## Bi2 K6 O1 [#12]
r²SCAN+rVV10 results
shear modulus: 8 GPa
Young's modulus: 21 GPa